First-principles data

Compound	Symmetry	System	Functional	Remark	Result
TaW₃Mo₄	Immm	(010) slab, 11.2 Å film	PBEsol	-	density of states within about 0.2 eV of the Fermi energy 0.655 states/eV per atom
Mo₃Pt₃Co₂	Pmm2	-	PBEsol	-	density of states within about 0.2 eV of the Fermi energy 0.984 states/eV per atom; spin polarization near EF -20.64 %; maximum atom-resolved spin moment 1.400 μB
Ag₅Cu₃	I4mm	(100) slab, 9.9 Å film	WC	-	density of states within about 0.2 eV of the Fermi energy 0.276 states/eV per atom
CoPtNi₂	P4mm	(110) slab, 3.7 Å film	PBEsol	-	density of states within about 0.2 eV of the Fermi energy 1.577 states/eV per atom; spin polarization near EF -69.24 %; maximum atom-resolved spin moment 1.977 μB
CdY₂ScN	P4/mmm	-	optB88-vdW	-	density of states within about 0.2 eV of the Fermi energy 0.743 states/eV per atom
Ti3Mo5	P4/mmm	on the lattice of Ti3Co5	PBEsol	-	density of states within about 0.2 eV of the Fermi energy 0.764 states/eV per atom; G_Hill 108.3 GPa; E_Hill 301.4 GPa; single-crystal elastic constant C11 668.8 GPa; single-crystal elastic constant C12 330.2 GPa; single-crystal elastic constant C13 368.1 GPa
Zr2PdSi2	Immm	at 4.5 GPa	optB88-vdW	-	density of states within about 0.2 eV of the Fermi energy 0.659 states/eV per atom
TiAgCo₂	P4/mmm	-	HSE06	doubtful	density of states within about 0.2 eV of the Fermi energy 0.347 states/eV per atom; spin polarization near EF 16.38 %; maximum atom-resolved spin moment 1.822 μB